Q: What does SCAN give for Ti3Sn (Pm-3m)?
A: The unit-cell volume (4 atoms) is 70.97 Å³.

Q: What does r2SCAN give for monoclinic Tm₅TaN₆ (C2/m)?
A: The unit-cell volume (24 atoms) is 308.9 Å³ and the volume per atom is 12.87 Å³.

Task: estimate the r2SCAN result for cubic Li₆HO(PO₄) (F4̄3m).
Answer: unit-cell volume (52 atoms) 541.8 Å³

Q: What does PBEsol give for orthorhombic Y₄CoCuS₂ (Amm2)?
A: The conventional cell volume is 324.8 Å³ and the number of formula units Z is 2.

Task: estimate the r2SCAN+rVV10 result for monoclinic Sr₃Pd₂Sb₄ (C2/m).
Answer: unit cell volume (Z = 2) 488.2 Å³ and volume per atom 27.12 Å³

Task: estimate the r2SCAN+U result for wolframite-type magnesium tungstate (P2/c).
Answer: conventional cell volume 131.2 Å³, number of formula units Z 2 and volume per atom 10.93 Å³

Task: estimate the PET-OMat-S (machine-learned potential) result for ScIrAl (P-62m) (remark: doubtful: it relaxed to a cell whose proportions differ from the given one's by over 8%).
Answer: cell volume V (9 atoms) 155.8 Å³ and volume per atom 17.32 Å³

Q: What does PET-OMat-S (machine-learned potential) give for tetragonal MnFeCo₃Ni₃ (P4mm)?
A: The unit cell volume (Z = 1) is 88.88 Å³.

Q: What does r2SCAN give for orthorhombic Ti₃VNiZn (Imm2)?
A: The volume of the conventional unit cell is 351.6 Å³ and the number of formula units Z is 4.

Task: estimate the SevenNet-l3i5 (machine-learned potential) result for tetragonal CrFe₂Pt (I4̄m2).
Answer: cell volume V (Z = 2) 101.2 Å³

Q: What does rev-vdW-DF2 give for cubic Mg₃PbSe₄ (P4̄3m)?
A: The unit cell volume is 244.5 Å³, the number of atoms in the cell is 8 and the volume per atom is 30.57 Å³.

Task: estimate the r2SCAN+rVV10 result for tetragonal tin disulfide (I4/mmm).
Answer: unit cell volume (Z = 4) 242.4 Å³ and volume per atom 20.20 Å³